Q: What does r²SCAN+rVV10 give for SnHPO3 (Cc)?
A: The phonon contribution to the Helmholtz free energy (T = 50 K) is 110 meV/atom, the phonon contribution to the Helmholtz free energy (T = 100 K) is 107 meV/atom, the phonon contribution to the Helmholtz free energy (T = 200 K) is 97 meV/atom, the phonon contribution to the Helmholtz free energy (T = 298 K) is 80 meV/atom and the phonon contribution to the Helmholtz free energy (T = 1000 K) is -157 meV/atom.

Task: estimate the r²SCAN+rVV10 result for HgZn3Te4 (I-42m).
Answer: modulus of rigidity (G) 22 GPa and modulus of elasticity in tension 56 GPa

Q: What does r²SCAN give for tetragonal MgNiPd2 (P4/mmm)?
A: The calculated band gap is 0.00 eV.

Task: estimate the r²SCAN+rVV10 result for Rb2LiNpS4 (P2/m).
Answer: abs(m_spin) on Np (SOC) 2.17 μB and abs(m_spin) on S (SOC) 0.10 μB

Task: estimate the r²SCAN result for Pd6SnB2 (C2/m).
Answer: volume per atom 14.5 A^3/atom

Q: What does rVV10 give for monoclinic Ge3S2I2 (C2/m)?
A: The lowest Γ-point phonon frequency excluding acoustic modes (imaginary reported as negative) is -83.22 cm-1.

Task: estimate the r²SCAN+rVV10 shifted to the HSE06 gap result for monoclinic Tl4SiSe4 (C2/c).
Answer: n_∞ 3.05, high-frequency dielectric constant 9.28, real part of the complex refractive index at 589 nm 3.80, birefringence in the long-wavelength limit 0.088, refractive-index anisotropy at 589 nm 0.273 and energy at which direct absorption first reaches 1 per micrometre 1.99 eV

Q: What does r²SCAN give for CuCrZrS4 (Imma)?
A: The elastic modulus c44 is 47.1 GPa, the elastic modulus c55 is 40.0 GPa and the elastic modulus c66 is 32.4 GPa.